[r2SCAN+rVV10] F6 Ir1 K4 Mg2 O6 Ti1 (I4/mmm, No. 139): crystallographic density Dx = 4.49 g/cm³, energy relative to the most stable decomposition products = 22 meV per atom, atomisation energy per atom = 4.89 eV atom⁻¹
[r2SCAN+rVV10] a-Zr₀.₅Hf₀.₃₆Mg₀.₁₄O₁.₈₆ (remark: a learned potential made the glass): dens. = 6.711 g/cm³, elastic modulus (E) = 137.171 GPa, mean cation coordination number = 6.215, mean bond length ⟨d⟩ = 2.108 Å, formation energy = -3.608 eV atom⁻¹
[r2SCAN+rVV10] lithium metaborate (LiBO₂) (Pnma, No. 62): crystallographic density Dx = 2.19 g/cm³, energy relative to the most stable decomposition products = 42 meV per atom, atomisation energy per atom = 5.97 eV atom⁻¹; vs experiment: LiBO2 (P21/c): density = 2.18 g/cm³
[DFT (r2SCAN)] Br1 Cs3 Mo2 O7 (P6₃/mmc, No. 194): crystallographic density Dx = 4.37 g/cm³, energy relative to the most stable decomposition products = -10 meV per atom, atomisation energy per atom = 4.88 eV atom⁻¹
[DFT (r2SCAN)] Ag3InHfO5 (Cc): crystallographic density Dx = 7.77 g/cm³, energy relative to the most stable decomposition products = 37 meV per atom, atomisation energy per atom = 4.80 eV atom⁻¹
[r2SCAN+rVV10] Bi2 O14 Ru1 Sb1 Se2 (P3̄1c, No. 163): crystallographic density Dx = 6.02 g/cm³, energy relative to the most stable decomposition products = 66 meV per atom, atomisation energy per atom = 4.06 eV atom⁻¹
[r2SCAN+rVV10] a-In₀.₃₁Si₀.₂₇Zn₀.₂₃Sn₀.₁₉O₁.₆₁₅ (remark: a learned potential made the glass): dens. = 5.245 g/cm³, elastic modulus (E) = 92.120 GPa, mean cation coordination number = 4.867, mean bond length ⟨d⟩ = 1.982 Å, formation energy = -2.085 eV atom⁻¹
[r2SCAN+rVV10] S4 Se2 V1 W2 (P3m1, No. 156): crystallographic density Dx = 6.72 g/cm³
[DFT (r2SCAN)] Al1 Ba1 O4 (C222₁, No. 20): crystallographic density Dx = 4.42 g/cm³, energy relative to the most stable decomposition products = 133 meV per atom, atomisation energy per atom = 5.17 eV atom⁻¹
[r2SCAN+rVV10] a-Zn₀.₇₃Mg₀.₂In₀.₀₇O₁.₀₃₅ (remark: a learned potential made the glass): dens. = 5.110 g/cm³, elastic modulus (E) = 93.193 GPa, mean cation coordination number = 4.187, mean bond length ⟨d⟩ = 1.995 Å, formation energy = -1.794 eV atom⁻¹
[r2SCAN+rVV10] MgₓMn₁₋ₓSe (x = 0.25) (P6₃mc, No. 186), random substitutional alloy: crystallographic density Dx = 4.18 g/cm³, excess volume relative to Vegard's law = 0.3 %
[r2SCAN+U] Cs2 F6 K1 Ni1 (I4/mmm, No. 139) (remark: elastically unstable): crystallographic density Dx = 4.47 g/cm³
[r2SCAN+rVV10] a-LaAlOxNy (La:Al = 52:48, O:N = 82:18) (remark: a learned potential made the glass): mass density ρm = 5.02 g/cm³
[r2SCAN+U] scheelite-type SrMoO4 (I41/a): crystallographic density Dx = 4.68 g/cm³, energy relative to the most stable decomposition products = -251 meV per atom; vs experiment: density = 4.701 g/cm³ (tetragonal, 298 K)
[r2SCAN+rVV10] Au1 Bi1 O3 (Pnma, No. 62): crystallographic density Dx = 10.43 g/cm³, energy relative to the most stable decomposition products = 40 meV per atom, atomisation energy per atom = 3.75 eV atom⁻¹
[SCAN] Cd2V2O7 (C2/m): crystallographic density Dx = 4.74 g/cm³
[DFT (r2SCAN)] In1 S1 Sc2 (P6₃/mmc, No. 194): crystallographic density Dx = 4.69 g/cm³, energy relative to the most stable decomposition products = 14 meV per atom, atomisation energy per atom = 4.68 eV atom⁻¹, DOS(EF) = 0.51 per eV per atom
[r2SCAN+rVV10] a-Hf₀.₂₈La₀.₂₆Si₀.₂₃Ta₀.₂₃O₁.₉₈₅ (remark: a learned potential made the glass): dens. = 6.675 g/cm³, elastic modulus (E) = 95.186 GPa, mean cation coordination number = 5.853, mean bond length ⟨d⟩ = 2.123 Å, formation energy = -3.425 eV atom⁻¹
[DFT (r2SCAN)] L12 NiPt3 (Pm-3m): crystallographic density Dx = 18.70 g/cm³, average nearest-neighbour interatomic distance = 2.724 Å, lattice parameter a = 3.852 Å, mean bond length between the Ni site and its 12 nearest neighbours = 2.724 Å
[DFT (r2SCAN)] Cs4 O1 Tl2 (R3̄m, No. 166): crystallographic density Dx = 5.46 g/cm³
[r2SCAN+rVV10] tantala (Ta₂O₅) (I4₁/amd, No. 141): crystallographic density Dx = 7.63 g/cm³, energy relative to the most stable decomposition products = 24 meV per atom, atomisation energy per atom = 7.53 eV atom⁻¹; vs experiment: Ta2O5 (phase not stated): density = 8.24 g/cm³, cohesive energy = 7.16 eV per atom (atomization enthalpy at 298 K, from measured heats, thermochemical cycle)
[DFT (r2SCAN)] B4 Ti1 Y1 (P6/mmm, No. 191): crystallographic density Dx = 4.90 g/cm³, energy relative to the most stable decomposition products = 28 meV per atom, atomisation energy per atom = 6.44 eV atom⁻¹, DOS(EF) = 0.24 per eV per atom
[DFT-PBEsol] beta-magnesium silicide: crystallographic density Dx = 2.01 g/cm³, energy relative to the most stable decomposition products = -33 meV per atom; vs experiment: density = 1.9 g/cm³
[DFT (r2SCAN)] La2Y3Ta2O12 (C2/m): crystallographic density Dx = 6.748 g/cm³, average nearest-neighbour interatomic distance = 2.158 Å, lattice parameter a = 12.55 Å, b = 5.963 Å, cell length c = 7.537 Å, lattice angle β of the conventional cell = 106.6 degrees
[a learned potential] a-Ge₀.₀₇Si₀.₀₆As₀.₃₉S₀.₄₈: dens. = 3.027 g/cm³, number density n = 35.482 atoms/nm³, average coordination = 2.655
[a learned potential] a-Ge₀.₁As₀.₁₂Te₀.₇₈: dens. = 5.479 g/cm³, number density n = 28.497 atoms/nm³, average coordination = 2.540
[r2SCAN+rVV10] zinc nitride (Zn₃N₂) (Ia3̄, No. 206): crystallographic density Dx = 6.55 g/cm³, atomisation energy per atom = 3.00 eV atom⁻¹; vs experiment: density = 6.22 g/cm³ (cubic, 298 K)
[DFT (r2SCAN)] B1 O5 Ti1 Y1 (C2/c, No. 15): crystallographic density Dx = 4.61 g/cm³
[DFT (r2SCAN)] Al1 Ge3 La2 Pt4 (P4̄m2, No. 115): crystallographic density Dx = 11.1 g/cm³
[r2SCAN+rVV10] Gd2 Pb1 Rh2 (Cmmm, No. 65): crystallographic density Dx = 10.80 g/cm³, energy relative to the most stable decomposition products = 19 meV per atom, atomisation energy per atom = 5.39 eV atom⁻¹, DOS(EF) = 0.61 per eV per atom
[r2SCAN+rVV10] a-Si₀.₅₆Ge₀.₄₄O₂ (remark: a learned potential made the glass; the cells have voids): mass density ρm = 2.86 g/cm³
[DFT-PBEsol] Cu2 La1 Mg1 (Fm3̄m, No. 225): crystallographic density Dx = 6.141 g/cm³, average nearest-neighbour interatomic distance = 2.943 Å, lattice parameter a = 6.797 Å, mean bond length between the La site and its 8 nearest neighbours = 2.943 Å